We ran r2SCAN on diffusion of the Mg_Ga-V_Ga complex in gallium(III) phosphide (GaP) (-4 charge state) (remark: The guest and the vacancy have formal charges of one sign, so they may repel, and be kept together only by the definition; In r2SCAN a form with the empty site further from the guest, or the host further rearranged, lies up to 0.3 eV below the lowest compact form; The r2SCAN search in 216 sites also met a path whose top is at only about 1.8 eV) and found that its 3D migration barrier is 2.13 eV and its highest transition state energy for dopant hopping is 0.95 eV.
We ran PBEsol on the (100) surface plane of FeYGe (space group I4/mmm) (t_film = 4.0 Å) and found that its electronic density of states near the Fermi level (within about 0.2 eV) is 1.096 states/eV per atom, its spin polarization around the Fermi energy is -25.30 % and its maximum atom-resolved spin moment is 2.057 μ_B.
When the point defect V_Cu in CuSi2P3 (space group Cc) is calculated with r²SCAN with HSE06 band edges, the transition level ε(0/−) measured from the VBM is 0.05 eV and the transition level ε(0/−) measured down from the CBM is 0.93 eV.
When TbRuGa3 (space group Pm-3m) is calculated with r2SCAN (remark: doubtful: the cells may be in different spin or electronic states, so their differences needn't come from the stated change), the electronic density of states near the Fermi level (within about 0.4 eV) is 0.848 states/eV per atom and the spin polarization around the Fermi energy is -57.90 %.
We ran HSE06 on BiNaB2O5 (space group C2) and found that its calculated Eg is 5.44 eV.
We ran r2SCAN on InCu6O8Cl (space group Fm-3m) and found that its 11 component of the elastic stiffness tensor in Voigt notation is 234 GPa, its 12 component of the elastic stiffness tensor in Voigt notation is 130 GPa and its 44 component of the elastic stiffness tensor in Voigt notation is 55.4 GPa.
When AlNb2WC2 (space group P3m1) is calculated with PET-OMat-S (machine-learned potential), the wavenumber of the lowest-lying optical phonon at the Brillouin zone centre (negative if imaginary) is 51.21 1/cm.
We ran r2SCAN on Cu2GaAl3 (space group P-4m2) and found that its mean atomic volume is 15.7 Å³ per atom.
When RuLa2P (space group Amm2) is calculated with PBEsol, the Hill-averaged Poisson ratio is 0.355, the longitudinal sound velocity vl (polycrystalline) is 3.782 km/s, the transverse elastic wave velocity in the polycrystal is 1.795 km/s and the Debye characteristic temperature from elastic data is 211.8 K.
We ran rev-vdW-DF2 on Pt3Te4Se2 (space group R3) and found that its mean atomic volume is 23.6 Å³ per atom.
We ran r2SCAN on the (010) surface of SrPd (space group Cmcm) (ending in Sr over Pd) and found that its electron work function is 2.53 eV.
We ran r2SCAN on Ga4Au5Ba2 (space group Fmmm) and found that its Fermi-level DOS including spin-orbit effects is 0.43 per eV per atom.
When InCrB2F8 (space group C2/m) is calculated with HSE06, the calculated minimum direct band gap is 1.19 eV.
When the Ar(100)/Cu2HgGeS4(001) interface is calculated with r²SCAN+rVV10, the W_sep is 0.120 J m⁻², the shortest distance across the interface is 3.42 Å and the dipole potential step across the interface is -0.156 eV.
When RbMnSeCl6 (space group P1) is calculated with r²SCAN+U+rVV10, the magnitude of CQ(Mn) is 16.1 MHz, the highest nuclear quadrupole resonance frequency of manganese is 4.68 MHz, the selenium electric field gradient (Vzz) is -107 ×10²¹ V/m² and the Se-site field-gradient asymmetry parameter is 0.07.
We ran LDA on ZrSbSe (space group Immm) and found that its electronic density of states near the Fermi level (within about 0.2 eV) is 0.173 states/eV per atom.